Compound, Theory, S_undoped(900 K) [μV/K]
alpha-CdP2, r2SCAN + SOC, -142